With optB88-vdW, we obtain for PtS (P42/mmc) (+1% uniaxial strain along [001]) an E_strain of 1.053 meV per atom and an applied uniaxial stress (σ > 0 for tension) of 1.773 GPa.
Calculations on rocksalt sodium bromide (No. 225) (uniaxial [001] strain of +2%, laterally clamped) with r²SCAN yield an E_strain of 1.365 meV per atom and an applied uniaxial stress (σ > 0 for tension) of 0.949 GPa.
With r²SCAN, we obtain for hexagonal Ge4 Mn3 Ni6 (No. 191) a largest atomic magnetic moment of 4.05 Bohr magnetons, a spontaneous magnetization of 0.38 T, a magnitude of the spin polarisation of the Fermi-level density of states of 41 % and an energy by which FM order is favored over the best competing order of -48 meV per magnetic atom.
Calculations on monoclinic Mg1 Na2 S4 Sn1 (No. 10) with r²SCAN yield a mass density of 3.25 g/cm^3, an energy relative to competing phases of 3 meV per atom and a cohesion energy of 3.56 eV atom⁻¹.
Calculations on monoclinic Co1 Mo1 O5 P1 (No. 15) with r2SCAN+U yield a net magnetic moment μ of 0.00 μB per atom.
With phonons alone in PBEsol, at 300 K, we obtain for CsNi2P2 (I4/mmm) an electron λ_mfp(300 K) of 5.4 nm.
With r²SCAN, we obtain for hexagonal In1 Sr1 Tl1 (No. 186) (wavelength: 275, thickness: 10) a lowest plasma energy Ep over electric-field directions of 1.54 eV, a 275 nm reflectivity of 60 %, a −Re(ε)/Im(ε) at a wavelength of 275 nm of 1.03, a L* of 87, a redness (a*) of -1 and a yellowness (b*) of 3.
Calculations on hexagonal La1 Pd2 (No. 191) with r2SCAN+SOC yield an average DOS within approximately ±0.2 eV of the Fermi level of 0.553 states/eV per atom and an average vF of 4.564 10⁵ m/s.
Calculations on BaCrTeO6 (Cc) with r2SCAN+U yield a mass density of 5.16 g/cm^3 and an energy relative to competing phases of 20 meV per atom.
Calculations on cubic Ba2 O6 Te1 Zn1 (No. 225) with r2SCAN+rVV10 yield a mass density of 7.00 g/cm^3, an energy relative to competing phases of -59 meV per atom and a cohesion energy of 4.87 eV atom⁻¹.
With DD-RSH-CAM with spin-orbit coupling, we obtain for triclinic Br1 La1 O4 W1 (No. 2) a calculated energy gap of 5.15 eV.
With HSE06, we obtain for cubic ordered Cu₃Ta₀.₅Nb₀.₅Se₄ (No. 216) a calculated minimum vertical gap between the valence and conduction bands of 2.52 eV, a mass density of 5.62 g/cm^3 and an energy relative to competing phases of -1 meV per atom.